r2SCAN+rVV10 gives YOCl in R-3m (at 600 K) a size of cubic forces relative to harmonic forces in per cent for classical thermal motion of 21, a Γ_4ph as a percentage of Γ_total for heat-carrying phonons of 8 and a percentage of κ_lat carried by phonon coherences of 3.
SevenNet-l3i5 (machine-learned potential) gives tetragonal Pt3Ir5 in P4/mmm, no. 123 an enthalpy of formation of 0.0 eV atom⁻¹.
r2SCAN gives tetragonal HfAg2F6 in P42/mnm, no. 136 an E_hull of 49 meV/atom, an energy of cohesion of 4.70 eV atom⁻¹, a D_calc of 5.62 g/cm^3 and a DFT+SOC formation energy of -2.760 eV atom⁻¹.
r2SCAN+U predicts that orthorhombic VNb3RbCl11 in Pnma, no. 62 has a b-axis hole mass m_h,b of 28 m₀ and an a-axis hole mass m_h,a of 34 m₀.
PET-OMat-S (machine-learned potential) predicts that hexagonal Ni2TiSi in P63/mmc, no. 194 has a softest optical mode frequency at q = 0 (negative if unstable) of 119.3 cm^-1.
r2SCAN+U shifted to the HSE06 gap predicts that BaNiB2O5 in P1 has a real part of the refractive index at 589 nm with the electric field 26° off the a axis of 1.66, a refractive index n for 589 nm light polarised at 55° to the c axis of 1.74 and a n(589 nm) at 34° from the b axis of 1.76.
r2SCAN predicts that rhombohedral Zn3PdMg2 in R-3m, no. 166 has a Pd quadrupolar coupling constant C_Q (absolute value) of 63.0 MHz, a highest nuclear quadrupole resonance frequency of palladium of 18.9 MHz, a principal EFG component V_zz at the Zn site of -5.76 ×10²¹ V/m², an asymmetry parameter η of the Zn EFG tensor of 0.24, a Zn quadrupolar coupling constant C_Q (absolute value) of 17.0 MHz and a highest nuclear quadrupole resonance frequency of zinc of 5.04 MHz.
r2SCAN gives cubic CuBiF6 in Fm-3m, no. 225 a spacing between the uppermost valence band and the next one of like spin of 1.46 eV.